According to DFT (r2SCAN), Ho2Al3Ge4 (Cmce) has a conventional cell volume (Z = 4) of 683.3 Å³ and a volume per atom of 18.98 Å³.
At the AM05 level, Rb5CuBiSb (R3m) shows a conventional cell volume (hexagonal axes) of 978.8 Å³, a number of formula units Z of 3 and a volume per atom of 40.78 Å³.
At the r2SCAN+U level, CuMg2O3 (Immm) shows a conventional cell volume (12 atoms) of 112.1 Å³.
According to r2SCAN+rVV10, ZnAl2SnO6 (P1) has a conventional cell volume of 816.0 Å³, a number of atoms in the cell of 80 and a volume per atom of 10.20 Å³.
At the hybrid DFT (HSE06) level, AlSiO3 (P-31m) shows a conventional cell volume (Z = 2) of 107.3 Å³.
At the r2SCAN+rVV10 level, C8H6N2S6 (P2_1/c) shows a conventional cell volume of 583.0 Å³ and a number of formula units Z of 2.
According to r2SCAN+U+rVV10, FeNbO4 (C2/m) has a conventional cell volume of 305.3 Å³ and a number of atoms in the cell of 24.
According to EAM (force field), Co4Pt3Cu5 (Pmm2) has a conventional cell volume (12 atoms) of 144.4 Å³.
According to DFT-LDA, Ge2BiGaTe5 (P3m1) has a conventional cell volume of 241.8 Å³ and a number of formula units Z of 1.
According to DFT (PBE), SnWO5 (Pm) has a conventional cell volume (7 atoms) of 98.46 Å³ and a volume per atom of 14.07 Å³.
At the SG4 level, Ti4TaAg3 (P4/mmm) shows a conventional cell volume of 133.4 Å³ and a number of atoms in the cell of 8.
At the DFT (r2SCAN) level, LaY2GaN (P4/mmm) shows a conventional cell volume (Z = 1) of 114.8 Å³.
At the PET-OMat-S (machine-learned potential) level, Sc2RuNi (P4/mmm) shows a conventional cell volume of 64.88 Å³, a number of formula units Z of 1 and a volume per atom of 16.22 Å³.
According to PET-OMat-S (machine-learned potential), Cu4Zn2SiGeSe5S3 (P1) has a conventional cell volume of 332.4 Å³, a number of formula units Z of 1 and a volume per atom of 20.78 Å³.
According to r2SCAN+rVV10, BiSbPo (P3m1) has a conventional cell volume of 310.8 Å³ and a number of atoms in the cell of 9.
At the DFT (r2SCAN) level, BaZnOSe (P6_3mc) shows a conventional cell volume (Z = 2) of 184.1 Å³.
According to PBE+U, spinel ZnCo2O4 has a conventional cell volume of 543.2 Å³ and a number of atoms in the cell of 56.
According to DFT (r2SCAN), TlPb2Ta3O10 (P4/mmm) has a conventional cell volume (16 atoms) of 236.8 Å³ and a volume per atom of 14.80 Å³.
According to DFT (r2SCAN), GaAlBAs3 (P3m1) has a conventional cell volume (Z = 1) of 118.9 Å³ and a volume per atom of 19.81 Å³.
At the DFT-LDA level, AgZnIn (F-43m) shows a conventional cell volume of 236.0 Å³ and a number of formula units Z of 4.
At the DFT (r2SCAN) level, Hf5CuSn3 (P6_3/mcm) shows a conventional cell volume (Z = 2) of 366.5 Å³ and a volume per atom of 20.36 Å³.
According to hybrid DFT (HSE06), In6ReO12 (R-3) has a conventional cell volume (hexagonal axes, 57 atoms) of 698.2 Å³.
According to DFT (r2SCAN), Ti2CoGa (F-43m) (remark: doubtful) has a conventional cell volume (Z = 4) of 226.1 Å³ and a volume per atom of 14.13 Å³.
According to DFT (r2SCAN), β-Sn3N4 has a conventional cell volume (Z = 2) of 233.6 Å³.